| formula | symmetry | theory | remark | result |
|---|---|---|---|---|
| barium azide | P21/m, #11 | PBEsol+D3 | - | cell volume (Z = 2) 220.9 Å³ |
| Cu5In17Se28 | P1, #1 | r2SCAN+rVV10 | - | volume of the unit cell 1311 Å³; number of formula units Z 1; volume per atom 26.22 Å³ |
| K2RuBr6 | C2/m, #12 | r2SCAN+rVV10 | - | volume of the conventional unit cell 528.3 Å³; number of formula units Z 2 |
| Nb2Rh2In | I4/mmm, #139 | LDA | - | conventional cell volume 161.0 Å³; number of formula units Z 2; volume per atom 16.10 Å³ |
| Tm3Cu4Ge4 | Immm, #71 | r2SCAN | - | unit cell volume 371.4 Å³; number of atoms in the cell 22; volume per atom 16.88 Å³ |
| TaWCu6 | P-6m2, #187 | EAM (force field) | - | unit cell volume 99.61 Å³; number of formula units Z 1 |
| NaIrSi2 | Cmcm, #63 | r2SCAN | - | unit cell volume (16 atoms) 284.6 Å³ |
| Sc4HfTiIn6 | I4/mmm, #139 | HSE06 | doubtful | cell volume V 520.6 Å³; number of atoms in the cell 24; volume per atom 21.69 Å³ |
| TiFeIrIn | F-43m, #216 | HSE06 | - | unit cell volume 235.2 Å³; number of atoms in the cell 16 |
| WTaSiN | Pmm2 | LDA | - | volume of the unit cell (Z = 1) 51.57 Å³ |
| LaAg | Cmcm | PBEsol | - | cell volume (8 atoms) 217.7 Å³ |
| Pb3Ge4 | R-3m, #166 | r2SCAN | - | unit cell volume (hexagonal axes) 1287 Å³; number of formula units Z 6 |